Calculated properties

formula & symmetry & theory & density of states within about 0.2 eV of the Fermi energy [states/eV per atom] & Voigt–Reuss–Hill shear modulus [GPa] & VRH Young's modulus [GPa] & stiffness matrix element C11 [GPa] & stiffness matrix element C12 [GPa] & stiffness matrix element C13 [GPa] \\
\hline
ZrHfN2 & P-6m2 & PBE & 0.259 & 150.8 & 377.5 & 495.7 & 145.3 & 117.3 \\